DFT results

When In5GaSbPAs4 [No. 6] is calculated with PBE, the unit cell volume (Z = 1) is 349.9 Å³. When Ag3PtBr6F2 [No. 12] is calculated with r2SCAN+rVV10, the volume of the unit cell (Z = 2) is 556.1 Å³. We ran rev-vdW-DF2 on KPtScTe4 [No. 156] and found that its unit-cell volume (Z = 1) is 202.0 Å³. We ran r2SCAN on Ce2ONCl [P3m1] and found that its unit-cell volume (5 atoms) is 100.3 Å³. When K4ZnP2 [R-3m] is calculated with PBEsol, the cell volume (hexagonal axes) is 698.2 Å³ and the number of formula units Z is 3. When RhNiCu [No. 99] is calculated with HSE06 (remark: doubtful), the cell volume is 75.45 Å³ and the number of formula units Z is 2. When Bi2TeSe2 [P3m1] is calculated with r2SCAN+rVV10, the cell volume V (5 atoms) is 157.2 Å³ and the volume per atom is 31.44 Å³. When AlW2C2 [Immm] is calculated with r2SCAN, the unit-cell volume (Z = 2) is 114.6 Å³ and the volume per atom is 11.46 Å³. When Rb4Ce3PuS8 [No. 166] is calculated with r2SCAN+rVV10, the cell volume V (hexagonal axes, Z = 3) is 1407 Å³. When Sr4AsI5 [No. 12] is calculated with r2SCAN, the volume of the unit cell is 850.3 Å³ and the number of formula units Z is 2. When cubic K2SiF6 [Fm-3m] is calculated with PBE+D3, the unit cell volume is 538.9 Å³ and the number of atoms in the cell is 36. We ran r2SCAN+rVV10 on YS2 [P21/c] and found that its volume of the unit cell is 239.6 Å³, its number of atoms in the cell is 12 and its volume per atom is 19.97 Å³. When Hf2GaN [No. 194] is calculated with LAK, the unit cell volume is 125.9 Å³, the number of atoms in the cell is 8 and the volume per atom is 15.74 Å³. We ran rVV10 on TaWS3Te [P3m1] and found that its cell volume is 126.2 Å³, its number of formula units Z is 1 and its volume per atom is 21.03 Å³. We ran r2SCAN on NaMgBN2 [No. 119] and found that its unit cell volume (10 atoms) is 147.4 Å³. When Zr6BiSb [P-6m2] is calculated with RPBE, the unit-cell volume is 186.8 Å³ and the number of atoms in the cell is 8. We ran PBEsol on NaSrMgAg [P4/nmm] and found that its unit cell volume is 239.4 Å³ and its number of formula units Z is 2. We ran PET-OMat-S (machine-learned potential) on MoWN2 [No. 187] and found that its unit-cell volume is 41.09 Å³ and its number of formula units Z is 1. We ran MS2 on SrIn2O4 [Pnma] and found that its volume of the conventional unit cell (Z = 4) is 371.6 Å³. When TiPt5Ge [No. 123] is calculated with r2SCAN, the volume of the conventional unit cell is 109.9 Å³ and the number of formula units Z is 1. We ran r2SCAN on WN [P63mc] and found that its cell volume is 163.3 Å³ and its number of formula units Z is 8. We ran PBE+U on KVCl3 [No. 194] and found that its cell volume (Z = 2) is 266.6 Å³. We ran r2SCAN on La2ThO4F2 [No. 164] and found that its volume of the conventional unit cell is 139.5 Å³, its number of formula units Z is 1 and its volume per atom is 15.50 Å³. We ran r2SCAN on MgCdSTe [No. 26] and found that its unit cell volume (8 atoms) is 230.7 Å³.